| Crystal | Space group | Theory | Remark | Result |
|---|---|---|---|---|
| Ca₅Au₄ | P2₁/c, No. 14 | r2SCAN meta-GGA | - | total magnetic moment per formula unit 0.00 μ_B |
| CuMnZrS₄ | Imma, No. 74 | HSE06 hybrid DFT | - | net moment per formula unit 4.00 μB |
| Ag2Ga3Cl13 | Cm | r2SCAN+D4 | - | net magnetic moment 0.00 μB/formula unit |
| defect chalcopyrite ZnGa₂Se₄ | - | r2SCAN+rVV10 | - | total magnetic moment 0.00 μB/formula unit |
| Cs₄SrSn₃Se₉ | R3, No. 146 | r2SCAN+rVV10 | - | total spin moment 0.00 μB/formula unit |
| GdRhTe | F-43m, No. 216 | r2SCAN meta-GGA | - | magnetic moment per formula unit 7.00 μB |
| ScZr2Sn | Cmcm | r2SCAN meta-GGA | - | total spin moment per formula unit 0.00 μB |
| Ti3InO | Pm-3m | r2SCAN meta-GGA | - | net moment 2.88 μB/formula unit |
| Co₂IrAg | Pmm2, No. 25 | optB88-vdW | another spin order may be lower | net moment 3.91 μB/formula unit |
| FeMo₃O₆ | R3, No. 146 | r2SCAN+U | - | total magnetic moment per formula unit 0.00 μB |
| BaV₁₃O₁₈ | P1, No. 1 | r2SCAN+U | the magnetic order is undecided | magnetic moment per formula unit 3.00 μB |
| FePdPt | Cmmm, No. 65 | r2SCAN meta-GGA | - | magnetic moment 4.03 μB/formula unit |
| Co₃Al₂Si₃O₁₂ garnet | - | vdW-DF2 | in its own antiferromagnetic order | total spin moment per formula unit 0.00 μB |
| SrCuF₄ | I4/mcm, No. 140 | DFT-LDA | other calculations of this phase find no net moment | magnetic moment 1.00 μB/formula unit |
| TiScAl₂O₆ | R3, No. 146 | revPBE | another spin order may be lower | total spin moment per formula unit 1.0 μB |
| IrFeBi₂O₈ | Cmmm, No. 65 | r2SCAN meta-GGA | - | magnetic moment 5.47 μB/formula unit |
| CaCTeO₅ | Pbca, No. 61 | r2SCAN meta-GGA | - | total spin moment per formula unit 0.00 μB |
| InSbSe | Pm, No. 6 | r2SCAN+rVV10 | - | magnetic moment 0.00 μB/formula unit |
| HfMnAu₄ | P4/mmm, No. 123 | DFT-LDA | - | net moment per formula unit 3.99 μB |
| LiIn2SbO6 | Pmn21 | r2SCAN meta-GGA | - | magnetic moment 0.00 μB per formula unit |
| NbVNiPt | Pmmm, No. 47 | r2SCAN meta-GGA | - | total magnetic moment per formula unit 0.00 μB |
| Nb₃V₈S₂₁ | P-3, No. 147 | r2SCAN meta-GGA | the magnetic order is undecided | net moment 0.00 μB/formula unit |
| SrRh₆As₄ | P-6m2, No. 187 | r2SCAN meta-GGA | - | total magnetic moment per formula unit 0.00 μB |
| Mg₄CdTe₅ | I-4, No. 82 | r2SCAN+rVV10 | - | total magnetic moment 0.00 μB/formula unit |